DFT results

Ga3AlP4 (space group P3m1) / DFT-LDA / cell volume V (8 atoms): 158.3 Å³ / volume per atom: 19.79 Å³
GaAlNBi (space group P3m1) / OFR2 / unit cell volume (4 atoms): 78.01 Å³
BiRuO5 (space group C2/c) / r2SCAN+rVV10 / unit cell volume (56 atoms): 884.8 Å³
MnCoFe6 (space group Pmm2) / MEAM (force field) / volume of the unit cell: 94.04 Å³ / number of atoms in the cell: 8
HfSn4S9Se (space group Cm) / r2SCAN+D3(BJ)-ATM / cell volume: 706.4 Å³ / number of atoms in the cell: 30
Li2MgI4 (space group Cmmm) / GGA-PBEsol / unit-cell volume: 413.4 Å³ / number of formula units Z: 2
MgCdZn4O6 (space group Pmm2) / r²SCAN / unit-cell volume (Z = 1): 149.4 Å³
GeN (space group P63/mmc) / r²SCAN / volume of the unit cell (Z = 4): 108.4 Å³
Zn2AsBr (space group P3m1) / PET-OMat-S (machine-learned potential) / cell volume V: 110.1 Å³ / number of formula units Z: 1
InAl4NAs4 (space group R3m) / GFN1-xTB (tight binding) / volume of the conventional unit cell (hexagonal axes): 617.8 Å³ / number of formula units Z: 3
GeSi7C8 (space group R3m) / GGA-PBEsol / volume of the unit cell (hexagonal axes, 48 atoms): 505.8 Å³
Ti6CO2 (space group P-31m) / r²SCAN / volume of the unit cell (9 atoms): 111.3 Å³
Al (space group I4/mmm) / r²SCAN / unit-cell volume: 32.58 Å³ / number of atoms in the cell: 2 / volume per atom: 16.29 Å³
Cs2RbAlF6 (space group Fm-3m) / SevenNet-0 (machine-learned potential) / unit cell volume: 777.8 Å³ / number of atoms in the cell: 40 / volume per atom: 19.44 Å³
Li2MgCrRe2B6P12 (space group P31m) / HSE / unit cell volume (Z = 1): 318.0 Å³ / volume per atom: 13.25 Å³
NbMoVCrC2 (space group P4mm) / vdW-DF3-opt1 / unit cell volume (Z = 1): 68.20 Å³
Zr3VAs5 (space group P63/mcm) / r²SCAN / conventional cell volume (18 atoms): 329.0 Å³ / volume per atom: 18.28 Å³
K2MnAs2O7 (space group P-421m) / r2SCAN+U / cell volume V (Z = 2): 403.9 Å³ / volume per atom: 16.83 Å³
W2S3Se (space group P3m1) / r2SCAN+D3(BJ) / unit cell volume (6 atoms): 111.4 Å³ / volume per atom: 18.57 Å³
θ-CuAl2 (space group I4/mcm) / revPBE / unit cell volume (Z = 4): 182.0 Å³ / volume per atom: 15.17 Å³
AgCaYTe3 (space group R3m) / r²SCAN / volume of the conventional unit cell (hexagonal axes, 18 atoms): 579.4 Å³ / volume per atom: 32.19 Å³
Zn2MoSiN4 (space group Pca21) / r²SCAN / conventional cell volume (Z = 4): 348.5 Å³
Ba3Sc2ZrS9 (space group P-3m1) / HSE / conventional cell volume: 374.7 Å³ / number of atoms in the cell: 15
MnWSiS6 (space group Pm) / r2SCAN+rVV10 / volume of the conventional unit cell: 328.0 Å³ / number of atoms in the cell: 18 / volume per atom: 18.22 Å³